First-principles data

DFT-r2SCAN predicts that HgPb4SeTe4 (I4/mmm) has an enthalpy of formation of -0.4 eV atom⁻¹. DFT-r2SCAN gives Sr2Ge2Si (C2/m) an ωp of 2.23 eV, a √⟨v_F²⟩ of 4.11 ×10⁵ m/s, a ρ0 × λ of 45.5 ×10⁻¹⁶ Ω m², a minimum plasma energy ħω_p of 1.54 eV, a largest principal value of ωp of 3.02 eV and a ρλ product along the best axis of 28.8 ×10⁻¹⁶ Ω m². DFT-HSE06 predicts that the O 1s core level of Ni2GeO4 (Fd-3m) has an EB referred to the valence-band maximum (VBM) of 527.84 eV. r2SCAN+rVV10 gives niobium oxytribromide (NbOBr3) (P-42_1m) a vibrational free energy at 50 K of 35 meV/atom, a vibrational free energy at 100 K of 29 meV/atom, a vibrational free energy at 200 K of 7 meV/atom, a vibrational free energy at 298 K of -26 meV/atom, a vibrational free energy at 600 K of -169 meV/atom and a vibrational free energy at 1000 K of -417 meV/atom. r2SCAN+U predicts that UIn2NaI6 (R3) has a principal EFG component Vzz at the Na site of 0.103 ×10²¹ V/m², an EFG asymmetry (Na) of 0.00, a modulus of the sodium nuclear quadrupole coupling e²Qq/h of 0.258 MHz and a highest pure quadrupole resonance frequency of sodium of 0.129 MHz. DFT-PBEsol gives iridium monoboride (IrB) (Cmcm) ((010) in-plane biaxial strain of +3%) a volume per atom of 12 A^3/atom. r2SCAN with HSE06 band edges gives Au on Sr's site in SrAu2O4 (I41/a) a PL band width W(300 K) for hole capture by the -1 state of 0.28 eV. PET-MAD-S 1.6 (machine-learned potential) gives Hg3STe2 (Imm2) an enthalpy of formation of -0.2 eV atom⁻¹. r2SCAN+rVV10 gives Ba3SbBO3 (P63/mmc) a shortest B–O bond length of 1.39 angstrom, a shortest Ba–O bond length of 2.74 angstrom and a shortest Ba–Sb bond length of 3.59 angstrom. r2SCAN+rVV10 with HSE06 band edges gives a native vanadium interstitial in beta-vanadium pentoxide (P2_1/m) a transition level ε(5+/4+) measured from the VBM of 2.02 eV and a transition level ε(5+/4+) measured down from the CBM of 0.87 eV. DFT-r2SCAN gives InZn3AgS5 (P1) a shear modulus of elasticity of 25.7 GPa, a Young's modulus (Y) of 68.7 GPa, a negative ratio of transverse to axial strain of 0.34, a calculated density of 4.48 g/cm3, a B of 69.7 GPa and a universal anisotropy of 0.23. DFT-r2SCAN gives a H interstitial paired with a Cl-for-C substitution in 4H-silicon carbide (remark: Cl_C–H_i(+4) may not be converged) a binding energy of the complex (positive if bound) for Cl(C)^{3+} + H(i)^{1+} ⇌ (Cl(C)–H(i))^{4+} of -0.88 eV. r2SCAN+U gives Ni3Se4O10Cl2 (C2/m) an effective electron mass at 17° to the [101] direction of 4.5 m₀, a b-axis electron effective mass of 8.8 m₀ and an effective electron mass at 4° to the [10−1] direction of 13 m₀. r2SCAN+U+rVV10 predicts that MnTl2Br3Cl (Immm) has an average Tl Bader charge of 0.74 e, an average Mn Bader charge of 1.39 e, an average Br Bader charge of -0.70 e and an average Cl Bader charge of -0.76 e. DFT-r2SCAN predicts that Ga2PdSc2 (P4/mbm) has a shear modulus of elasticity of 52.5 GPa, a Young's modulus (Y) of 135 GPa, a negative ratio of transverse to axial strain of 0.28, a calculated density of 6.18 g/cm3, a B of 102 GPa and a universal anisotropy of 1.1. DFT-r2SCAN gives SnAg2BaTeS3 (P1) a NLO coefficient d_powder of 21.7 pm/V, a d_max for E(2ω) ∥ E(ω) of 42.4 pm/V and a Miller's delta of 0.107 pm/V.